Simulation summary

| formula | space group | case | theory | remark | result |
|---|---|---|---|---|---|
| ordered Mg0.625Hg0.375 | P6_3/mcm, No. 193 | - | r2SCAN, for the best-conducting or the mean polarisation | - | lowest plasmon resonance energy (max-conductivity or avg. polarization) 10.13 eV |
| MgPd2Si2 | Fmmm, No. 69 | - | DFT-r2SCAN | - | G 21.9 GPa; Young's modulus 62.1 GPa; Poisson ratio 0.42; D_calc 5.96 g cm⁻³; bulk modulus (K) 119 GPa; universal anisotropy index (5G_V/GR + KV/KR − 6) 1.2 |
| YS | P63/mmc | started as NiAs type | DFT-r2SCAN | - | E_form -2.16 eV per atom |
| Ca4P2Te | I-42d, No. 122 | - | r2SCAN+rVV10 and r2SCAN | signs depend on the cell's orientation | e14 coefficient 0.29 C/m2; e36 coefficient 0.30 C/m2 |
| B20 PtGa | - | hole carriers | HSE06 + spin-orbit coupling | - | absolute Seebeck coefficient S(T = 300 K) at doping level N = 1e+18 cm⁻³ 19 μV K⁻¹; absolute Seebeck coefficient S(T = 300 K) at doping level N = 1e+19 cm⁻³ 19 μV K⁻¹; absolute Seebeck coefficient S(T = 300 K) at doping level N = 1e+20 cm⁻³ 18 μV K⁻¹; absolute Seebeck coefficient S(T = 300 K) at doping level N = 1e+21 cm⁻³ 15 μV K⁻¹ |
| AgSb(PO4)2 | P-3, No. 147 | - | DFT-r2SCAN | - | average Bader volume of Ag 21.1 Å^3; average Bader volume of Sb 8.4 Å^3; average Bader volume of P 2.8 Å^3; average Bader volume of O 14.5 Å^3 |
| Pd3Ag3Au2 | Pmmm, No. 47 | - | DFT-r2SCAN | - | unscreened Drude plasma frequency ħω_p 6.23 eV; minimum unscreened plasma energy over polarizations 5.97 eV; plasmonic quality factor −ε1/ε2 at 633 nm 0.45; absorptance averaged over the solar spectrum in the opaque limit 35 %; visible light transmittance of a 10 nm film 32 %; width of the hyperbolic frequency range 0.00 eV |
| ordered SnAs0.8P0.2 | I4/mmm, No. 139 | - | DFT-r2SCAN | - | interband ε2 at 0.5 eV 10; interband ε2 at 0.75 eV 2.8; interband ε2 at 1 eV 1.4; interband ε2 at 1.25 eV 3.7; interband ε2 at 1.5 eV 19; interband ε2 at 2 eV 53 |
| Ca4AuInPb2 | R-3m, No. 166 | - | DFT-r2SCAN | - | interband ε2 at 3 eV 6.8; interband ε2 at 5 eV 5.1 |
| SrAgIn2 | Cmcm, No. 63 | neutral strontium-site vacancy (VSr), 32 atoms/cell | optPBE-vdW | - | density of states within about 0.4 eV of the Fermi energy 0.436 states/eV per atom |
| K3In2I5 | C2/m, No. 12 | - | DFT-HSE06 | - | calculated lowest direct bandgap 3.03 eV; calculated energy gap including spin-orbit interaction 2.89 eV; calculated minimum direct band gap with spin-orbit coupling 2.94 eV |
| NiBi | Cmcm | - | DFT-r2SCAN | - | average Bader volume of Ni 13.7 Å^3; average Bader volume of Bi 23.7 Å^3 |
| NiPtPd8Bi2 | C2/m, No. 12 | pressurized to 4.5 GPa | DFT (LDA) | - | density of states within about 0.4 eV of the Fermi energy 0.878 states/eV per atom |
| MgTi | Cmme, No. 67 | - | r2SCAN+DMFT at 600 K with a fixed double counting, paramagnetic | - | DMFT bandgap Eg in the PM phase 0.0 eV; m*/m_band (DMFT) 1.20; DMFT Sommerfeld coefficient Cel/T per formula unit 2.6 mJ/(mol K²); largest instantaneous local magnetic moment along one axis from DMFT 1.67 Bohr magnetons; largest PM-state long-lived site magnetic moment along one axis calculated with DMFT 0.10 Bohr magnetons |
| C2N2O6Se2 | C2/c, No. 15 | - | r2SCAN+D3(BJ)-ATM | - | E_form -0.18 eV per atom |
| TaMnCo4 | F-43m | (210) surface | DFT-r2SCAN | - | surface energy γ 2.78 J/m^2 |